r2SCAN gives Ca2Cu7Zn (space group P-4m2) an average QTAIM atomic volume of Ca of 13.6 Å^3, an average QTAIM atomic volume of Cu of 17.1 Å^3 and an average QTAIM atomic volume of Zn of 16.5 Å^3.